Computed values

formula & space group & method & remark & magnetic moment [μB/formula unit] \\
\hline
rhombohedral ScYNiSiO6 & R3 & r2SCAN & another spin order may be lower & 2.0 \\
monoclinic SnSe3 & P21/m & r2SCAN+rVV10 & - & 0.00 \\
monoclinic Ag2Te3S & P21/c & HSE06 & - & 0.00 \\
trigonal SbTe & P-3m1 & vdW-DF-cx & - & 0.00 \\
tetragonal Al4Mn & I4/m & PBEsol+SOC & other calculations of this phase find no net moment & 1.32 \\
cubic AlAu2Sc & Fm-3m & r2SCAN & - & 0.00 \\
MnVS2Se2 & P-6m2 & PBE+D3(BJ) & not the ground state & 1.91 \\
monoclinic WOSCl6 & C2 & r2SCAN & - & 0.00 \\
tetragonal Co6TaMg & P4/mmm & PBEsol & another spin order may be lower & 6.42 \\
tetragonal copper aluminate & I41/amd & r2SCAN & - & 0.00 \\
tetragonal Zn11Na2S12 & P-4m2 & r2SCAN+rVV10 & - & 0.00 \\
cubic erbium phosphide & Fm-3m & r2SCAN & not the ground state & 2.99 \\
HgBe4Te5 & I-4m2 & r2SCAN+rVV10 & - & 0.00 \\
half-Heusler NiMgSb & - & r2SCANh & - & 0.00 \\
monoclinic Ga2ZnHgLi2S6 & C2 & HSE06 & - & 0.00 \\
cubic TaNSe & P213 & r2SCAN & - & 0.00 \\